Within r²SCAN+rVV10 with HSE06 band edges, the hexagonal CaTa4O11 (11-20)/tetragonal Ga2AsP (100) [zincblende (110)] interface is found to have a band offset VBM(CaTa4O11) − VBM(Ga2AsP) of -3.49 eV and a band offset CBM(CaTa4O11) − CBM(Ga2AsP) of -0.30 eV.
the TiO2 (110) (P4_2/mnm)/cubic TiCoSb (110) interface was studied in r²SCAN+rVV10 with HSE06 band edges, where its band offset VBM(TiO2) − VBM(TiCoSb) equals -2.52 eV and its band offset CBM(TiO2) − CBM(TiCoSb) equals -0.54 eV.
Within r²SCAN+rVV10 with HSE06 band edges, the monoclinic La2Si2O7 (011)/cubic MgS (100) interface is found to have a band offset VBM(La2Si2O7) − VBM(MgS) of -1.12 eV and a band offset CBM(La2Si2O7) − CBM(MgS) of 2.00 eV.
Within r²SCAN+rVV10 with HSE06 band edges, R-3m MgAl2Se4(0001) on I-42d AgGaS2(101) is found to have a band offset VBM(MgAl2Se4) − VBM(AgGaS2) of 0.31 eV and a band offset CBM(MgAl2Se4) − CBM(AgGaS2) of -0.01 eV.
the cubic La2O3 (110)/orthorhombic BaTiO3 (010) interface was studied in r²SCAN+rVV10 with HSE06 band edges, where its band offset VBM(La2O3) − VBM(BaTiO3) equals 0.304 eV and its band offset CBM(La2O3) − CBM(BaTiO3) equals 1.70 eV.
Within r²SCAN+rVV10 with HSE06 band edges, P63mc BeO(10-10) on Fd-3m Ge(111), fit 2 is found to have a band offset VBM(BeO) − VBM(Ge) of -4.54 eV and a band offset CBM(BeO) − CBM(Ge) of 4.39 eV.
Within r²SCAN+rVV10 with HSE06 band edges, the zinc-blende ZnTe (110)/rhombohedral ZnTiO3 (10-14) interface is found to have a band offset VBM(ZnTe) − VBM(ZnTiO3) of 2.96 eV and a band offset CBM(ZnTe) − CBM(ZnTiO3) of 0.23 eV.
Within r²SCAN+rVV10 with HSE06 band edges, the tetragonal PbTiO3 (100)/tetragonal AlInP2 (100) [zincblende (110)] interface is found to have a band offset VBM(PbTiO3) − VBM(AlInP2) of -1.44 eV and a band offset CBM(PbTiO3) − CBM(AlInP2) of -0.77 eV.
Within r²SCAN+rVV10 with HSE06 band edges, I-42d CuBSe2(101) on P63mc ZnO(11-20) is found to have a band offset VBM(CuBSe2) − VBM(ZnO) of 1.92 eV and a band offset CBM(CuBSe2) − CBM(ZnO) of 1.75 eV.
Within r²SCAN+rVV10 with HSE06 band edges, the cubic Rb2S (110)/tetragonal BaO2 (001) interface is found to have a band offset VBM(Rb2S) − VBM(BaO2) of 1.08 eV and a band offset CBM(Rb2S) − CBM(BaO2) of 0.18 eV.
the zinc-blende AlSb (110)/tetragonal ZnGeP2 (110) interface was studied in r²SCAN+rVV10 with HSE06 band edges, where its band offset VBM(AlSb) − VBM(ZnGeP2) equals 0.10 eV and its band offset CBM(AlSb) − CBM(ZnGeP2) equals -0.22 eV.
Within r²SCAN+rVV10 with HSE06 band edges, the cubic BP (110)/tetragonal BaTiO3 (110) interface is found to have a band offset VBM(BP) − VBM(BaTiO3) of 2.69 eV and a band offset CBM(BP) − CBM(BaTiO3) of 1.35 eV.
Within r²SCAN+rVV10 with HSE06 band edges, the zinc-blende ZnTe (100)/zinc-blende AlSb (100) interface, coincidence cell 2 is found to have a band offset VBM(ZnTe) − VBM(AlSb) of 0.01 eV.
the cubic SrO (100)/cubic Sc4C3 (100) interface was studied in r²SCAN+rVV10 with HSE06 band edges, where its band offset VBM(SrO) − VBM(Sc4C3) equals -3.25 eV and its band offset CBM(SrO) − CBM(Sc4C3) equals 0.560 eV.
Within r²SCAN+rVV10 with HSE06 band edges, Fd-3m La2Zr2O7(110) on F-43m ScNiBi(110) is found to have a band offset VBM(La2Zr2O7) − VBM(ScNiBi) of -4.21 eV and a band offset CBM(La2Zr2O7) − CBM(ScNiBi) of 1.14 eV.
the cubic BaZrO3 (110)/hexagonal SrIn2P2 (10-10) interface was studied in r²SCAN+rVV10 with HSE06 band edges, where its band offset VBM(BaZrO3) − VBM(SrIn2P2) equals -3.82 eV and its band offset CBM(BaZrO3) − CBM(SrIn2P2) equals -0.14 eV.
the orthorhombic BaSiN2 (010)/orthorhombic Sr2Ta2O7 (010) interface was studied in r²SCAN+rVV10 with HSE06 band edges, where its band offset VBM(BaSiN2) − VBM(Sr2Ta2O7) equals 3.28 eV and its band offset CBM(BaSiN2) − CBM(Sr2Ta2O7) equals 3.06 eV.
R-3 CrBr3(0001) on P63/mmc BN(0001) was studied in r²SCAN+rVV10 with HSE06 band edges, where its band offset VBM(CrBr3) − VBM(BN) equals -0.79 eV and its band offset CBM(CrBr3) − CBM(BN) equals -3.30 eV.
I41/amd HfSiO4(100) on I41/a NbO2(100) was studied in r²SCAN+rVV10 with HSE06 band edges, where its band offset VBM(HfSiO4) − VBM(NbO2) equals -3.63 eV and its band offset CBM(HfSiO4) − CBM(NbO2) equals 2.14 eV.
the hexagonal BeO (10-10)/orthorhombic SrCaSn (001) interface was studied in r²SCAN+rVV10 with HSE06 band edges, where its band offset VBM(BeO) − VBM(SrCaSn) equals -5.44 eV and its band offset CBM(BeO) − CBM(SrCaSn) equals 3.53 eV.
the orthorhombic KAuO2 (010)/cubic Ge (110) interface was studied in r²SCAN+rVV10 with HSE06 band edges, where its band offset VBM(KAuO2) − VBM(Ge) equals -0.792 eV and its band offset CBM(KAuO2) − CBM(Ge) equals 1.44 eV.
Fm-3m PbTe(111) on F-43m CdTe(111)B, fit 3 was studied in r²SCAN+rVV10 with dielectric-dependent hybrid r²SCAN band edges (remark: this method missed its lab check), where its band offset VBM(PbTe) − VBM(CdTe) equals 0.35 eV and its band offset CBM(PbTe) − CBM(CdTe) equals -0.86 eV. Measurements on the interface of PbTe with CdTe find a valence band offset of 0.135 eV (in size, (111) face, PbTe on CdTe(111)B, photoemission) and a conduction band offset of 1.145 eV (in size, (111) face, PbTe on CdTe(111)B, photoemission).